Simulation summary

Within DD-r2SCANH, MnCu₂SiS₄ [Pmn2₁, no. 31] is found to have a magnetic moment per atom of 0.62 μ_B/atom.
Within r2SCAN, Tb2SnS5 [Pbam] (remark: 4f moments left out) is found to have a magnetic moment per atom of 0.00 μ_B/atom.
Cu₃AuIn [Pnma, no. 62] was studied in r2SCAN, where its magnetic moment per atom equals 0.00 μ_B/atom.
Within r2SCAN, Ni3In [Pm-3m] is found to have a magnetic moment per atom of 0.23 μ_B/atom.